With r2SCAN+U, we obtain for TlIn₂UI₆ (R3) a conventional cell volume (hexagonal axes) of 1450 Å³ and a number of formula units Z of 3.
Calculations on WRu₂Ni₃Al₄ (P4mm) with DFT-r2SCAN yield a unit-cell volume (10 atoms) of 127.0 Å³.
With DFT-PBE, we obtain for Cd₅SSe₃Te (Imm2) a unit cell volume (20 atoms) of 603.4 Å³.
Calculations on Ba₄Ga₃Si₅ (P3m1) with DFT-r2SCAN yield a unit cell volume (Z = 1) of 315.6 Å³.
Calculations on BiSbTe₂S (P2/m) with r2SCAN+D3(BJ) yield a unit cell volume (Z = 2) of 308.6 Å³.
With DFT-r2SCAN, we obtain for SmPd₂Ga (Pnma) a volume of the unit cell of 299.4 Å³, a number of atoms in the cell of 16 and a volume per atom of 18.71 Å³.
Calculations on SnGeSi₆ (R3m) with revPBE yield a unit-cell volume (hexagonal axes) of 548.8 Å³ and a number of formula units Z of 3.
With PET-OMat-S (machine-learned potential), we obtain for Zr₄Mo₄Al₃Ga (Amm2) a unit cell volume of 438.6 Å³ and a number of formula units Z of 2.
Calculations on TaRhCu₄ (F4̄3m) with DFT-PBEsol yield a unit cell volume of 298.2 Å³ and a number of formula units Z of 4.
With DFT-r2SCAN, we obtain for LuCuO2 (P63/mmc) a volume of the conventional unit cell (Z = 2) of 115.7 Å³ and a volume per atom of 14.47 Å³.
Calculations on Cs2GeTe3O12 (R-3m) with DFT-r2SCAN yield a cell volume V (hexagonal axes, Z = 3) of 764.6 Å³.
Calculations on In₅As₄Sb (I4̄m2) with PET-MAD-S 1.6+D3(BJ) (machine-learned potential) yield a volume of the conventional unit cell of 583.7 Å³ and a number of atoms in the cell of 20.